Simulation summary

Mg2Ag3 (space group Fdd2) by r²SCAN → unit-cell volume (Z = 8) 714.4 Å³
Pt₂SiP₆ (space group P2₁/c) by r²SCAN → unit-cell volume 565.9 Å³, number of atoms in the cell 36, volume per atom 15.72 Å³
HfZr₂S₆ (space group P3̄m1) by r²SCAN → unit-cell volume 175.2 Å³, number of formula units Z 1
Cs3Au3As2 (space group P63mc) by r²SCAN+rVV10 → unit-cell volume 580.3 Å³, number of formula units Z 2
Mn₆Co₅Ge (space group Imm2) by r²SCAN → unit-cell volume 288.7 Å³, number of atoms in the cell 24
Sc₄As₃Se (space group P6̄m2) by PBEsol → unit-cell volume 160.5 Å³, number of atoms in the cell 8
Pt2InSn2 (space group P63/mmc) by r²SCAN → unit-cell volume 214.9 Å³, number of formula units Z 2, volume per atom 21.49 Å³
BaCdSiTe₄ (space group Ama2) by r²SCAN+rVV10 → unit-cell volume (Z = 4) 1006 Å³
Pd3V2Se8 (space group Pbam) by r²SCAN → unit-cell volume (Z = 2) 572.5 Å³
Sr₄HgAl₆O₁₄ (space group P4₂/mnm) by r²SCAN → unit-cell volume 849.5 Å³, number of formula units Z 2
Cr4NiB4H (space group Imm2) by r²SCAN → unit-cell volume (Z = 2) 161.6 Å³
CoNiAl₂ (space group Cmcm) by MACE-MPA-0 (machine-learned potential) → unit-cell volume 189.1 Å³, number of formula units Z 4
ZrV2S5 (space group P-1) by r²SCAN+rVV10 → unit-cell volume 1212 Å³, number of atoms in the cell 64
PbMg₂₄Zn₇Te₃₂ (space group P4̄3m) by HSEsol → unit-cell volume (64 atoms) 2069 Å³
Pt₄GeSi (space group P6̄m2) by PBEsol → unit-cell volume 89.70 Å³, number of formula units Z 1
ScZrRu₂ (space group P4/mmm) by PBEsol → unit-cell volume (Z = 1) 65.60 Å³, volume per atom 16.40 Å³